Computed values

- CaLa2NpN4 (Fmm2): DFT-r2SCAN Vzz at the Ca nucleus 3.84 ×10²¹ V/m², EFG asymmetry parameter η at the Ca site 0.28, unsigned quadrupole coupling constant (QCC) of Ca 3.79 MHz, maximum calcium nuclear quadrupole resonance (NQR) frequency 0.806 MHz, Vzz at the La nucleus -3.77 ×10²¹ V/m², EFG asymmetry parameter η at the La site 0.76
- C₁₂H₁₂CrO₆ (R3), at 1.5 GPa: r²SCAN+D3(BJ) (remark: doubtful: two programs disagree under rVV10) ΔV/V0 -8.116 %
- CaAuF₆ (P1̄): DFT-r2SCAN linear pressure coefficient of Eg 3.8 meV/GPa, calculated band gap volume deformation potential -0.14 eV, calculated direct-gap volume deformation potential aV -0.26 eV, d ln M/d ln V -0.08, hydrostatic bulk modulus 36.6 GPa
- Ba₄PtCu₃ (Pmm2): DFT-r2SCAN imaginary part of the dielectric constant due to interband transitions at 3 eV 8.4, imaginary part of the dielectric constant due to interband transitions at 5 eV 3.3
- Fr₂MgFe(CN)₆ (Fm3̄m): DFT-r2SCAN average Fr Bader charge 0.92 e, average Mg Bader charge 1.78 e, average Fe Bader charge 1.04 e, average C Bader charge 0.82 e, average N Bader charge -1.59 e
- GeO₂(101̄0) (P3₁21) covered by SrMg₂Sb₂(101̄1) (P3̄m1): r²SCAN+rVV10 shortest interatomic distance across the interface 1.89 Å, interface dipole -1.52 eV
- PbSnTe₂ (P1̄), P1̄ configuration: DFT (LDA) (remark: doubtful: it includes the strain energy of another functional's geometry) energy relative to the Amm2 ordering 0.320 meV per atom
- L21 Ru₂TiSn, free carriers (electrons): r²SCAN+SOC (remark: The undoped crystal's own electrons and holes change the coefficient by 10 μV/K or more up to 10¹⁹ per cm³ at 300 K, up to 10²⁰ at 600 K and up to 10²¹ at 900 K, and the second set's often at heavier doping and lower temperature too. Those values, of which some even have their sign reversed, hang on the gap, and on giving electrons and holes the same relaxation time. HSE06 gives these bands a gap of 0.66 eV) (S²σ/τ)_max at T = 300 K 49 ×10¹⁰ W/(m K² s), (S²σ/τ)_max at T = 600 K 94 ×10¹⁰ W/(m K² s), (S²σ/τ)_max at T = 900 K 91 ×10¹⁰ W/(m K² s)
- C₁₈H₁₀Br₂N₂O₂S (C2/c): r²SCAN+rVV10 Vzz at the O nucleus 12.0 ×10²¹ V/m², EFG asymmetry parameter η at the O site 0.17, unsigned quadrupole coupling constant (QCC) of O 7.44 MHz, maximum oxygen nuclear quadrupole resonance (NQR) frequency 2.22 MHz, Vzz at the N nucleus -10.1 ×10²¹ V/m², EFG asymmetry parameter η at the N site 0.38
- Ag2AuTlTiTe4 (P-42m): optB88-vdW lowest optical-branch frequency at the BZ center (negative for an imaginary mode) 13.08 cm^-1
- CuAg₇Zn₄ (P1̄): DFT-r2SCAN average Cu Bader charge 0.01 e, average Ag Bader charge -0.14 e, average Zn Bader charge 0.25 e
- Ca₂InRhO₆ (P2₁/c): DFT-r2SCAN average Ca Bader charge 1.60 e, average In Bader charge 1.96 e, average Rh Bader charge 1.85 e, average O Bader charge -1.17 e